## hexagonal Ti$_4$AuC$_2$As (space group P$\bar{6}$m2, hexagonal)
PBEsol results
unit-cell volume: 106.1 Å³
number of formula units Z: 1